First-principles data

Ta₂NbPt [Fm3̄m, no. 225]
functional: DFT (PBEsol)
lowest q = 0 optical phonon frequency ν_opt (minus sign if imaginary): 121.6 1/cm
EPC constant λ: 0.805
electron mean free path (EMFP) at 300 K: 2.502 nm

AuCuAl [Ama2, no. 40]
functional: PET-MAD-S 1.6 (machine-learned potential)
lowest q = 0 optical phonon frequency ν_opt (minus sign if imaginary): 44.64 1/cm

Mg₂ScPd₂ [C2/m, no. 12]
functional: HISS+SOC
remark: doubtful: it relaxed to a cell whose proportions differ from the given one's by over 8%
lowest q = 0 optical phonon frequency ν_opt (minus sign if imaginary): 84.30 1/cm

V₄S₃O₃ [C2, no. 5]
functional: PET-OMat-S (machine-learned potential)
lowest q = 0 optical phonon frequency ν_opt (minus sign if imaginary): -32.15 1/cm

Zn₃Hg₂Te₅ [R3m, no. 160], on the lattice of Cd3Hg2Te5
functional: DFT (r2SCAN)
lowest q = 0 optical phonon frequency ν_opt (minus sign if imaginary): 19.94 1/cm

La₂CuSi [Amm2, no. 38]
functional: DFT (PBEsol)
lowest q = 0 optical phonon frequency ν_opt (minus sign if imaginary): 75.33 1/cm

TlIO3 [R3m]
functional: DFT (r2SCAN)
lowest q = 0 optical phonon frequency ν_opt (minus sign if imaginary): 42.38 1/cm

In₃GaP₂Sb₂ [R3m, no. 160]
functional: DFT (r2SCAN)
lowest q = 0 optical phonon frequency ν_opt (minus sign if imaginary): 32.06 1/cm

CaIrGaMg [R3m, no. 160]
functional: PET-OMAD-S (machine-learned potential)
lowest q = 0 optical phonon frequency ν_opt (minus sign if imaginary): 97.13 1/cm

CaInVF₆ [P312, no. 149], -2.25% uniaxial strain along [0001]
functional: DFT (r2SCAN)
lowest q = 0 optical phonon frequency ν_opt (minus sign if imaginary): 47.81 1/cm

MgTe (magnesium telluride) [F4̄3m, no. 216], +2.4% uniaxial strain along [001]
functional: DFT (PBEsol)
lowest q = 0 optical phonon frequency ν_opt (minus sign if imaginary): 236.3 1/cm
mean κ_lat (T = 300 K): 11.37 W m⁻¹ K⁻¹
phonon thermal conductivity perpendicular to the c-axis at 300 K: 11.10 W m⁻¹ K⁻¹
lattice thermal conductivity parallel to c (300 K): 11.91 W m⁻¹ K⁻¹
isotopically pure lattice thermal conductivity κ_pure at 300 K, averaged over x, y and z: 11.74 W m⁻¹ K⁻¹

In₃Al₄P₄As₃ [R3m, no. 160]
functional: DFT (r2SCAN)
lowest q = 0 optical phonon frequency ν_opt (minus sign if imaginary): 34.63 1/cm

WPtAg [P4/nmm, no. 129]
functional: hybrid DFT (HSE06)
lowest q = 0 optical phonon frequency ν_opt (minus sign if imaginary): 38.33 1/cm

WNbC₂ [Pmm2, no. 25], on the lattice of WMoC2
functional: DFT (r2SCAN)
lowest q = 0 optical phonon frequency ν_opt (minus sign if imaginary): 185.7 1/cm

RbLiZnF₆ [P312, no. 149], -1.5% uniaxial strain along [0001]
functional: DFT (PBEsol)
lowest q = 0 optical phonon frequency ν_opt (minus sign if imaginary): 61.60 1/cm

CsIn₄I₅ [R3̄m, no. 166]
functional: PBEsol0
lowest q = 0 optical phonon frequency ν_opt (minus sign if imaginary): 24.11 1/cm

MgTa₂Zr [P4mm, no. 99]
functional: PET-MAD-S 1.6 (machine-learned potential)
lowest q = 0 optical phonon frequency ν_opt (minus sign if imaginary): 72.40 1/cm

BaSrScNbO₆ [Cm, no. 8]
functional: DFT (r2SCAN)
lowest q = 0 optical phonon frequency ν_opt (minus sign if imaginary): 10.20 1/cm
mean high-frequency relative permittivity: 4.633
isotropically averaged refractive index n(λ → ∞): 2.153

TiAs [P-6m2], -2% biaxial strain in the (0001) plane
functional: HSE12s
lowest q = 0 optical phonon frequency ν_opt (minus sign if imaginary): 254.9 1/cm

Ba₂Pd₂SiGe₅ [Amm2, no. 38]
functional: DFT (PBEsol)
lowest q = 0 optical phonon frequency ν_opt (minus sign if imaginary): 83.25 1/cm

GeSc₂STe₃ [R3m, no. 160], -0.5% biaxial strain in the (0001) plane
functional: rVV10
lowest q = 0 optical phonon frequency ν_opt (minus sign if imaginary): 32.94 1/cm

ZrNi₆Al [P4/mmm, no. 123], at 16 GPa
functional: HISS
lowest q = 0 optical phonon frequency ν_opt (minus sign if imaginary): 160.2 1/cm

ZrMoN [P4/nmm, no. 129]
functional: DFT (PBEsol)
lowest q = 0 optical phonon frequency ν_opt (minus sign if imaginary): 135.9 1/cm
phonon resistivity ρ_ph perpendicular to c at T = 300 K: 17.80 μΩ cm
e-ph resistivity at 300 K (I ∥ c): 17.35 μΩ cm
EPC constant λ: 0.476
electron mean free path (EMFP) at 300 K: 7.435 nm

VAl₂ [Cmmm, no. 65]
functional: PET-OMat-S (machine-learned potential)
lowest q = 0 optical phonon frequency ν_opt (minus sign if imaginary): 182.1 1/cm

Ga₃AlP₂Sb₂ [R3m, no. 160]
functional: DFT-LDA
lowest q = 0 optical phonon frequency ν_opt (minus sign if imaginary): 38.99 1/cm

RbK₃Na₂As₂ [P3m1, no. 156], -3% uniaxial strain along [11-20]
functional: DFT (r2SCAN)
lowest q = 0 optical phonon frequency ν_opt (minus sign if imaginary): 48.54 1/cm

Rb₂LiTlCl₆ [Fm3̄m, no. 225], on the lattice of Cs2LiTlCl6
functional: DFT (r2SCAN)
lowest q = 0 optical phonon frequency ν_opt (minus sign if imaginary): -33.74 1/cm
mean high-frequency relative permittivity: 3.009
isotropically averaged refractive index n(λ → ∞): 1.735
extraordinary minus ordinary refractive index: 0.000

KIrS₂ [R3̄m, no. 166]
functional: optB88-vdW
lowest q = 0 optical phonon frequency ν_opt (minus sign if imaginary): 112.9 1/cm

Sn₃Si₅Ge₈ [R3m, no. 160]
functional: DFT (PBEsol)
lowest q = 0 optical phonon frequency ν_opt (minus sign if imaginary): 29.85 1/cm
mean κ_lat (T = 300 K): 20.83 W m⁻¹ K⁻¹
phonon thermal conductivity perpendicular to the c-axis at 300 K: 25.18 W m⁻¹ K⁻¹
lattice thermal conductivity parallel to c (300 K): 12.14 W m⁻¹ K⁻¹
isotopically pure lattice thermal conductivity κ_pure at 300 K, averaged over x, y and z: 23.84 W m⁻¹ K⁻¹

YLuIn₂Al₄ [P4/mmm, no. 123]
functional: DFT (PBEsol)
lowest q = 0 optical phonon frequency ν_opt (minus sign if imaginary): 83.75 1/cm

Pt₂AgCu₃ [P4/mmm, no. 123]
functional: DFT (PBEsol)
lowest q = 0 optical phonon frequency ν_opt (minus sign if imaginary): 68.15 1/cm

Hf₂Si (dihafnium silicide) [I4/mcm, no. 140], +2.4% biaxial strain in the (001) plane, other dimensions held
functional: DFT (PBEsol)
lowest q = 0 optical phonon frequency ν_opt (minus sign if imaginary): 101.3 1/cm